* Tb2RuOsP2O2 (P-4m2, tetragonal): DFT (r2SCAN) enthalpy of formation -2.18 eV/atom
* Ba2ScHO3 (P4/nmm): DFT (r2SCAN) enthalpy of formation -2.81 eV/atom
* Eu2YTaO7 (Cmcm, orthorhombic): DFT (r2SCAN) magnetization M 1.09 μ_B/atom
* ordered AgSn0.5Ge0.5S2 (Pmn2_1, orthorhombic), Sn_Ge defect: r2SCAN with HSE06 band edges zero-phonon line for hole capture in charge state -2 1.57 eV, reorganisation energy λ for hole capture by a centre of charge -2 0.73 eV, average vibrational quantum for hole capture by a center of charge -2 14 meV, lower limit of the Huang-Rhys parameter for hole capture at q = -2 52.4, classical barrier ΔEb for non-radiative hole capture in the -2 charge state 0.24 eV, luminescence peak if a centre of charge -2 captures a hole radiatively 0.84 eV
* ScHfGa2 (P4/mmm): DFT (r2SCAN) Sc local moment 0.32 μ_B
* NiAsO3 (P2_1/c, monoclinic), temperature: 100: r2SCAN+U four-phonon contribution to the total scattering rate of heat-carrying phonons at 100 K (BTE, r2SCAN+U) 14.1 %, r2SCAN+U BTE phonon MFP at 50% thermal conductivity accumulation at 100 K 25.8 nm
* CaLaMgAl2Si3O12(OH) (P2_1/m, monoclinic): hybrid DFT (HSE06) electronic dielectric constant 2.99, optical refractive index 1.73, optical birefringence 0.020, sub-gap reflectivity R 0.072, electronic dipole polarizability 22.2 Å³ per formula unit
* Fddd TiSi2(111)/Cmcm MgTi2O5(001): r2SCAN+rVV10 (remark: this method failed a lab check: work of separation) work of separation 0.98 J/m²
* SrPtGeO6 (P-31c): DFT (r2SCAN) EFG tensor eigenvalue Vzz for Sr -7.41 ×10²¹ V/m², Sr quadrupolar asymmetry parameter ηQ 0.00, unsigned quadrupole coupling constant (QCC) of Sr 54.6 MHz, highest nuclear quadrupole resonance frequency of strontium 9.10 MHz, EFG tensor eigenvalue Vzz for Ge 2.34 ×10²¹ V/m², Ge quadrupolar asymmetry parameter ηQ 0.00
* Ag2SiS3 (P21/c): DFT (r2SCAN) theoretical band gap 1.86 eV
* Ta9VO25 (I-4), (120) surface, ending in O over O, O and O, from the bulk band edges: hybrid DFT (HSE06) surface IP 8.88 eV
* La2Cu3Al (P6_3/mmc, hexagonal), (10-10) slab, 9.6 Å slab: vdW-DF2 WF 1.92 eV
* Na5AgAl2F12 (R3, rhombohedral): DFT (r2SCAN) volume per atom 12.0 A^3/atom
* alpha-MgPd3 (I4/mmm): DFT (r2SCAN) density of states at the Fermi energy 0.94 per eV per atom
* Nb4InC2P (P-6m2, hexagonal): DFT (r2SCAN) EFG tensor eigenvalue Vzz for In -21.9 ×10²¹ V/m², In quadrupolar asymmetry parameter ηQ 0.00, unsigned quadrupole coupling constant (QCC) of In 409 MHz, highest nuclear quadrupole resonance frequency of indium 68.2 MHz, EFG tensor eigenvalue Vzz for C 0.25 ×10²¹ V/m², C quadrupolar asymmetry parameter ηQ 0.00
* Na4SnCl6 (Cmcm, orthorhombic), Mössbauer hyperfine parameters of 119Sn: DFT (r2SCAN) isomeric shift of Sn referred to CaSnO3 or SnO2 4.39 mm/s, quadrupole splitting ΔEQ of Sn -0.60 mm/s, EFG tensor eigenvalue Vzz for Sn 6.81 ×10²¹ V/m², Sn quadrupolar asymmetry parameter ηQ 0.59
* Pnma TiSi(110)/Pm-3m Ti3InN(110): r2SCAN+rVV10 work of separation 3.93 J/m², shortest interfacial contact distance 2.49 Å, contact potential Vc 0.620 eV
* Cd3Te2Cl2 (I213): PBE0-1/3+SOC (remark: without LO-TO splitting) highest-frequency Γ mode without LO–TO splitting 195 cm^-1
* spinel tin(IV) nitride (Fd-3m, cubic): hybrid DFT (HSE06) theoretical band gap 1.77 eV; vs observed: band gap = 1.6 eV (γ, spinel, direct, approximate)
* Cs4ZnCdSb2H2 (Pm): DFT (r2SCAN) (remark: doubtful) directionally averaged hole effective mass (harmonic mean) 0.408 mₑ
* C15H20N2O3 (Cc, monoclinic): r2SCAN+rVV10 shifted to the HSE06 gap n (E ∥ b, λ = 589 nm) 1.53, refractive index at 589 nm for light polarized at 10° to a 1.81, refractive index at 589 nm nearly normal to the ab plane 1.98
* KHI2 (Immm): r2SCANh (remark: with spin-orbit coupling) energy relative to competing phases 52 meV atom⁻¹
* MnTeF2 (R-3m, rhombohedral): hybrid DFT (HSE06) theoretical band gap 0.00 eV
* Fr2TcF7 (C2/c, monoclinic): DFT (r2SCAN) volume per atom 19.4 A^3/atom